Calculated properties

When CuTeSe4 [P2/c, #13] is calculated with r2SCAN+rVV10, the Bader volume averaged over Cu sites is 14.9 Å^3, the Bader volume averaged over Te sites is 30.1 Å^3 and the Bader volume averaged over Se sites is 26.7 Å^3.
We ran r2SCAN on CsCaHfF7 [Cmcm, #63] and found that its electron effective mass along c is 1.2 m_e, its me*[010] is 1.4 m_e and its electron effective mass along a is 1.4 m_e.